crystal; symmetry; method; unit cell volume (18 atoms) [Å³]
Fe4ThSi4; I4/mmm; r2SCAN meta-GGA; 238.1